Simulation summary

crystal & space group & theory & result \\
\hline
AgPd$_{5}$S & #123 & PET-OMat-S (machine-learned potential) & conventional cell volume 110.8 Å³; number of formula units Z 1 \\
O$_{6}$Ti$_{2}$W & #5 & GGA-PBEsol & conventional cell volume 373.8 Å³; number of atoms in the cell 18; volume per atom 20.77 Å³ \\
PdPt5B4 & C2 & HSE & conventional cell volume 242.6 Å³; number of formula units Z 2 \\
HoNdNa2O4 & I-4m2 & r²SCAN & conventional cell volume 229.4 Å³; number of atoms in the cell 16 \\
B2 ScCd & Pm-3m & optB86b-vdW & conventional cell volume 43.04 Å³; number of formula units Z 1 \\
BeCu$_{2}$Te$_{4}$Ti & #82 & GGA-PBEsol & conventional cell volume (Z = 2) 403.9 Å³; volume per atom 25.24 Å³ \\
PbZr & #63 & HSE12s & conventional cell volume 195.8 Å³; number of atoms in the cell 8 \\
BrI$_{3}$Zr$_{2}$ & #31 & r2SCAN+rVV10 & conventional cell volume 369.6 Å³; number of formula units Z 2; volume per atom 30.80 Å³ \\
BiIrP & #14 & PET-OMat-S (machine-learned potential) & conventional cell volume (Z = 4) 243.5 Å³; volume per atom 20.29 Å³ \\
GeSi$_{7}$ & #121 & revTPSS & conventional cell volume 323.7 Å³; number of formula units Z 2 \\
tetragonal triuranium silicide & - & r2SCANh & conventional cell volume (Z = 4) 309.6 Å³ \\
NbP (niobium phosphide) & #63 & HSE & conventional cell volume (Z = 4) 120.4 Å³ \\
AlCuSn & #46 & PET-OMat-S (machine-learned potential) & conventional cell volume (12 atoms) 217.5 Å³ \\
Mn$_{2}$NiO$_{6}$Tc & #14 & r2SCAN+U & conventional cell volume 205.8 Å³; number of atoms in the cell 20 \\
hexagonal La2O2S & P-3m1 & r²SCAN & conventional cell volume 99.35 Å³; number of formula units Z 1 \\
SnScSbS4 & I-4m2 & PET-OMAD-S (machine-learned potential) & conventional cell volume 320.1 Å³; number of atoms in the cell 14 \\